DFT results

GePbC3 (R-3m) was studied in rev-vdW-DF2, where its unit cell volume (hexagonal axes, Z = 6) equals 413.2 Å³ and its volume per atom equals 13.77 Å³.

Within r²SCAN+U, Cu₆In₂Lu₃O₁₂Sc (C2/m, no. 12) is found to have a unit cell volume of 670.1 Å³ and a number of atoms in the cell of 48.

Within PET-OMAD-S (machine-learned potential), CdIn₄Mg₃Pt₄ (P-43m, no. 215) is found to have a unit cell volume of 252.0 Å³ and a number of formula units Z of 1.

Within LDA, L12 GeMn₃ is found to have a unit cell volume of 45.10 Å³, a number of formula units Z of 1 and a volume per atom of 11.27 Å³.

GeRhSi₂Sr (I4mm, no. 107) was studied in PBEsol, where its unit cell volume equals 183.5 Å³ and its number of formula units Z equals 2.

Within r²SCAN+D3(BJ), Br₅ClO₆Os₃ (Fmm2, no. 42) is found to have a unit cell volume of 1226 Å³ and a number of atoms in the cell of 60.

As₆IrRh (C2/m, no. 12) was studied in r2SCAN, where its unit cell volume (32 atoms) equals 616.0 Å³ and its volume per atom equals 19.25 Å³.

O₄SiSn (Cmmm, no. 65) was studied in PBEsol, where its unit cell volume equals 119.4 Å³, its number of atoms in the cell equals 12 and its volume per atom equals 9.952 Å³.

copper iodide (CuI) (C2/m, no. 12) was studied in HSE06+D3(BJ), where its unit cell volume equals 229.3 Å³ and its number of atoms in the cell equals 8.

Hf3Pd4Ge (Im-3m) was studied in r²SCAN-L, where its unit cell volume equals 284.8 Å³, its number of atoms in the cell equals 16 and its volume per atom equals 17.80 Å³.

ZnBe2S3 (I-4) was studied in r²SCAN+rVV10, where its unit cell volume equals 762.2 Å³ and its number of formula units Z equals 8.

Within r2SCAN, As₂Pd₅Sr (Immm, no. 71) is found to have a unit cell volume of 289.9 Å³ and a number of atoms in the cell of 16.